When CaC2N2SeS (space group P-1) is calculated with BLYP (remark: doubtful: it includes the strain energy of another functional's geometry), the energy of mixing from CaC2N2S2 and CaC2N2Se2 in the C2/c structure is -1.652 meV/atom.